{"formula": "CrRh4IrGa2", "sg": "P4/mmm", "xc": "r2SCAN", "Vzz(Cr) [×10²¹ V/m²]": -1.67, "Cr quadrupolar asymmetry parameter ηQ": 0.00, "magnitude of e²qQ/h at the Cr site [MHz]": 6.05, "highest nuclear quadrupole resonance frequency of chromium [MHz]": 3.02, "Vzz(Rh) [×10²¹ V/m²]": 3.55, "Rh quadrupolar asymmetry parameter ηQ": 0.97}
{"formula": "Cu2In2TeS3", "sg": "C2", "xc": "r2SCAN", "K0 [GPa]": 66}
{"formula": "Pd1 Sb1 Tb1", "sg": "P63/mmc, no. 194", "xc": "r2SCAN", "K0 [GPa]": 95}
{"formula": "Cs1 K2 Te2", "sg": "P21/m, no. 11", "xc": "r2SCAN+rVV10", "V/N [Å³ per atom]": 45.9}
{"formula": "B4 Co2 Mn1", "sg": "Immm, no. 71", "xc": "PBEsol", "lowest ω_opt(Γ) (< 0 if imaginary) [cm⁻¹]": 156.0}
{"formula": "Bi1 Cr1 O6 Os1", "sg": "P-31c, no. 163", "xc": "HSE06", "calculated bandgap [eV]": 0.00}
{"formula": "As1 Mn4 P3", "sg": "Pmm2, no. 25", "xc": "r2SCAN", "C11 [GPa]": 130, "C13 [GPa]": 30.6, "C23 [GPa]": 49.2, "C33 [GPa]": 131, "C44 [GPa]": 67.5}
{"formula": "SrNi4Ge4", "sg": "I4/m", "xc": "r2SCAN", "L* value": 80, "redness (a*)": -1, "b* coordinate in CIELAB colour space": 6, "CIE 1976 a,b chroma": 7}